Calculated properties

r²SCAN with HSE06 band edges predicts that Cl on O's site in scheelite-type SrMoO4 (I41/a) (in the growth that favours it most) has a defect formation energy at mid-gap of 1.15 eV.
r²SCAN with HSE06 band edges gives the C_P defect in ZnSiAsP (No. 24) (in the growth environment that most promotes this defect) a defect formation energy at mid-gap of 1.68 eV.
r²SCAN+rVV10 with HSE06 band edges predicts that a vanadium atom occupying a Ni lattice site in O1-NiO₂ (chemical potentials set by the host's decomposition products) (remark: further charges may be stable) has a defect formation energy at mid-gap of 1.43 eV.
r²SCAN with HSE06 band edges gives the La_Hg defect in HgRh₂Se₄ (No. 227) (in the growth environment that most promotes this defect) (remark: further charges may be stable) a defect formation energy at mid-gap of 1.84 eV.
r²SCAN with HSE06 band edges predicts that Na on Mg's site in Na4MgTeO6 (C2) (in the growth that favours it most) (remark: further charges may be stable) has a defect formation energy at mid-gap of 0.13 eV.
r²SCAN with HSE06 band edges predicts that the La_Sr defect in Sr₆Sc₂Al₄O₁₅ (No. 5) (2b (0 0.94 0.5), allowed μi giving the lowest defect E_form) (remark: further charges may be stable) has a defect formation energy at mid-gap of -1.30 eV.
r²SCAN with HSE06 band edges gives the Mg_Li defect in Li₅La₅Si₄N₁₂ (No. 117) (2c position, (x, y, z) = (0, 0.5, 0), growth chemical potentials minimizing the defect's E_form) (remark: further charges may be stable) a defect formation energy at mid-gap of -0.58 eV.
r²SCAN+rVV10 with HSE06 band edges gives the As_Ge defect in GeSb₂Te₄ (No. 160) (in the growth environment that most promotes this defect) (remark: further charges may be stable) a defect formation energy at mid-gap of 0.61 eV.
r²SCAN with HSE06 band edges predicts that the V_Ca defect in ordered CaSe₀.₂S₀.₈ (No. 12) (2a (0, 0, 0), allowed μi giving the lowest defect ΔHf) has a defect formation energy at mid-gap of 1.07 eV.
r²SCAN with HSE06 band edges gives the Al_Si defect in orthorhombic BaSi₂ (4c position, (x, y, z) = (0.41, 0.25, 0.59), growth chemical potentials minimizing the defect's E_form) a defect formation energy at mid-gap of 0.94 eV.
r²SCAN with HSE06 band edges predicts that the V_Ca defect in CaGa₂As₂ (No. 166) (in the growth environment that most promotes this defect) (remark: further charges may be stable) has a defect formation energy at mid-gap of -0.35 eV.
r²SCAN with HSE06 band edges predicts that N on O's site in alpha-Mg2V2O7 (P21/c) (site 4e at 0.17 0.13 0.96, in the growth that favours it most) (remark: further charges may be stable) has a defect formation energy at mid-gap of 3.75 eV.
r²SCAN with HSE06 band edges predicts that the V_S defect in CuScHfS₄ (No. 74) (8i, frac. coords. 0.24 0.25 0.01, growth conditions minimizing the defect's E_form) (remark: further charges may be stable) has a defect formation energy at mid-gap of 1.29 eV.
r²SCAN+rVV10 with HSE06 band edges gives the V_Si defect in SiAs₄Se₈ (No. 216) (in the growth environment that most promotes this defect) a defect formation energy at mid-gap of 0.06 eV.
r²SCAN+rVV10 with HSE06 band edges gives the V_Tl defect in TlAgTe (No. 62) (in the growth environment that most promotes this defect) a defect formation energy at mid-gap of 0.16 eV.
r²SCAN with HSE06 band edges gives the Hᵢ defect in LiBeP (No. 129) (in the growth environment that most promotes this defect) (remark: further charges may be stable) a defect formation energy at mid-gap of 2.16 eV.
r²SCAN with HSE06 band edges predicts that the Si_B defect in Cu₂AlBS₄ (No. 82) (in the growth environment that most promotes this defect) has a defect formation energy at mid-gap of 1.26 eV.
r²SCAN with HSE06 band edges gives interstitial Be in Cd3BeS4 (I-42m) (in the growth that favours it most) (remark: further charges may be stable) a defect formation energy at mid-gap of 0.96 eV.
r²SCAN+rVV10 with HSE06 band edges gives the F_Se defect in Mg₂Ga₂SeS₄ (No. 164) (in the growth environment that most promotes this defect) a defect formation energy at mid-gap of 0.51 eV.
r²SCAN with HSE06 band edges gives the Se_Br defect in Cu₃P₄S₃Br₃ (No. 62) (8d site (0.2, 0.05, 0.84), in equilibrium with the host's decomposition products) (remark: further charges may be stable) a defect formation energy at mid-gap of 0.81 eV.
r²SCAN+rVV10 with HSE06 band edges gives Sn on In's site in InAl2Sb3 (Cc) (in the growth that favours it most) a defect formation energy at mid-gap of 0.49 eV.
r²SCAN with HSE06 band edges predicts that the Ni_Na defect in cubic Na₂S (in the growth environment that most promotes this defect) has a defect formation energy at mid-gap of 1.37 eV.
r²SCAN with HSE06 band edges gives the V_Rh defect in Sr₂RhSbO₆ (No. 14) (in the growth environment that most promotes this defect) (remark: further charges may be stable) a defect formation energy at mid-gap of 3.01 eV.
r²SCAN with HSE06 band edges gives the Hᵢ defect in Cu₂Ga₂SeS₃ (No. 5) (in the growth environment that most promotes this defect) (remark: further charges may be stable) a defect formation energy at mid-gap of 1.97 eV.
r²SCAN with HSE06 band edges gives the Se_Al defect in defect chalcopyrite HgAl₂Se₄ (2b (0 0 0.5), allowed μi giving the lowest defect E_form) (remark: further charges may be stable) a defect formation energy at mid-gap of 1.60 eV.
r²SCAN+rVV10 with HSE06 band edges gives the V_Se defect in Ga₂Se₅ (No. 12) (4i, frac. coords. 0.41 0 0.12, growth conditions minimizing the defect's E_form) (remark: By its imaginary polar vibration the perfect crystal would distort at 0 K, and these numbers are for the undistorted form) a defect formation energy at mid-gap of 0.94 eV.
r²SCAN+rVV10 with HSE06 band edges gives the F_Se defect in ordered W₀.₈₇₅Mo₀.₁₂₅Se₂ (No. 187) (lattice site 6n, (x, y, z) = (0.5, 0.5, 0.37), synthesis conditions where the defect forms most readily) a defect formation energy at mid-gap of 1.75 eV.
r²SCAN with HSE06 band edges predicts that the Fe_Ge defect in Be₂GeSiAs₄ (No. 82) (in the growth environment that most promotes this defect) has a defect formation energy at mid-gap of 1.20 eV.
r²SCAN+rVV10 with HSE06 band edges predicts that the La_Ba defect in BaMgBiF (No. 129) (in the growth environment that most promotes this defect) (remark: further charges may be stable) has a defect formation energy at mid-gap of 0.14 eV.
r²SCAN with HSE06 band edges predicts that the Ga_Ge defect in Ge(SO₃)₂ (No. 14) (in the growth environment that most promotes this defect) (remark: further charges may be stable) has a defect formation energy at mid-gap of 1.02 eV.
r²SCAN with HSE06 band edges gives the Hᵢ defect in paracelsian-type SrGa₂Si₂O₈ (in the growth environment that most promotes this defect) a defect formation energy at mid-gap of 0.79 eV.
r²SCAN with HSE06 band edges gives the Al_Si defect in δ′-SrSiO₃ (No. 14) (Wyckoff 4e, fractional coordinates (0.16, 0.09, 0.41), defect formation energy minimized over allowed chemical potentials) a defect formation energy at mid-gap of 0.17 eV.